| Formula | Space group | Functional | Calculated least direct gap [eV] | Calculated band gap with spin-orbit coupling [eV] |
|---|---|---|---|---|
| trigonal Cs$_{3}$Na$_{2}$PuBr$_{9}$ | No. 164 | r2SCAN+rVV10 | 0.14 | 0.19 |